Simulation summary

La2SbS [No. 12] was studied in r2SCAN+D3(BJ), where its unit cell volume equals 242.4 Å³ and its number of formula units Z equals 2.

NaLiSnS2 [Cmc21] was studied in rev-vdW-DF2, where its unit cell volume equals 416.2 Å³ and its number of atoms in the cell equals 20.

Ti4MoSi4 [No. 92] was studied in r2SCAN, where its unit cell volume (36 atoms) equals 533.9 Å³.

Within r2SCAN+rVV10, ScIrPdB2 [No. 119] is found to have a unit cell volume (Z = 2) of 121.5 Å³.

calcite-type GaBO3 was studied in HSE06+D3, where its unit cell volume (hexagonal axes) equals 254.1 Å³ and its number of atoms in the cell equals 30.

witherite (BaCO3) [No. 62] was studied in revPBE+D3, where its unit cell volume equals 310.4 Å³ and its number of atoms in the cell equals 20.

Within PBEsol, FePd2PtNi4 [No. 47] is found to have a unit cell volume of 98.10 Å³ and a number of atoms in the cell of 8.

Within r2SCAN, Ta7Mo [No. 123] is found to have a unit cell volume (8 atoms) of 141.9 Å³.

CuAl3 [No. 166] was studied in EAM (force field) (remark: doubtful: it relaxed to a cell whose proportions differ from the given one's by over 8%), where its unit cell volume (hexagonal axes) equals 186.4 Å³, its number of formula units Z equals 3 and its volume per atom equals 15.53 Å³.

Within rVV10, AsSb3Se2Te4 [No. 160] is found to have a unit cell volume (hexagonal axes, 30 atoms) of 930.5 Å³.

Si-III was studied in HSE06, where its unit cell volume (16 atoms) equals 290.6 Å³.

BiInO3 [No. 62] was studied in r2SCAN, where its unit cell volume equals 274.8 Å³ and its number of atoms in the cell equals 20.

Hf3SeS2 [No. 63] was studied in HSE06, where its unit cell volume equals 422.3 Å³ and its number of formula units Z equals 4.

LaPt2Ni3 [No. 191] was studied in HSE06 (remark: doubtful), where its unit cell volume equals 100.4 Å³ and its number of atoms in the cell equals 6.

Within r2SCAN, AgTlGeCl6 [No. 149] is found to have a unit cell volume of 261.3 Å³ and a number of formula units Z of 1.

Within LDA, Ga4TeSeS2 [No. 156] is found to have a unit cell volume of 190.0 Å³ and a number of formula units Z of 1.

ordered CdS0.8Se0.2 [No. 119] was studied in PBEsol, where its unit cell volume (20 atoms) equals 509.3 Å³ and its volume per atom equals 25.47 Å³.

Ca4PSe2Cl [No. 139] was studied in SCAN+rVV10, where its unit cell volume equals 405.2 Å³ and its number of formula units Z equals 2.

CoNi2CuSn4 [No. 156] was studied in r2SCAN, where its unit cell volume equals 138.3 Å³ and its number of formula units Z equals 1.

SrRuSb [P4/nmm] was studied in r2SCAN+rVV10, where its unit cell volume equals 149.6 Å³ and its number of atoms in the cell equals 6.

PdPt3Te4 [No. 8] was studied in PBE+D3(BJ), where its unit cell volume (Z = 2) equals 355.6 Å³.

Within PET-OMAD-S (machine-learned potential), Li2HOCl [Pnma] is found to have a unit cell volume (20 atoms) of 290.2 Å³.

LiYSe2 [R-3m] was studied in r2SCAN+rVV10, where its unit cell volume (hexagonal axes) equals 274.1 Å³, its number of atoms in the cell equals 12 and its volume per atom equals 22.84 Å³.

Within vdW-DF, Y4BiAsO4 [No. 12] is found to have a unit cell volume (20 atoms) of 403.9 Å³ and a volume per atom of 20.19 Å³.